First-principles data

Crystal & Symmetry & Theory & Result \\
\hline
MgAg4Bi2 & C2/m & r2SCAN+rVV10 & cell volume V 3167 Å³; number of atoms in the cell 140 \\
niobium diphosphide (NbP$_{2}$) & Cmc2$_{1}$ & r2SCAN & unit cell volume (Z = 4) 194.8 Å³ \\
Ti$_{3}$TaAl$_{2}$C$_{2}$ & P3m1 & HSE06 & volume of the conventional unit cell (Z = 1) 110.4 Å³ \\
silver sulphide (Ag$_{2}$S) & Cmcm & r2SCANh & volume of the unit cell (12 atoms) 247.2 Å³ \\
TiVMoN$_{3}$ & P3m1 & PBE & conventional cell volume (6 atoms) 56.89 Å³ \\
RuAu$_{2}$Zn$_{5}$ & I4/mmm & r2SCAN & unit cell volume (16 atoms) 233.9 Å³ \\
Li2TlCa4InO8 & P2 & r2SCAN+rVV10 & conventional cell volume 199.0 Å³; number of atoms in the cell 16 \\
Pt$_{3}$Ni$_{3}$Sn$_{2}$ & P-4m2 & vdW-DF-C09 & volume of the conventional unit cell 117.0 Å³; number of formula units Z 1; volume per atom 14.63 Å³ \\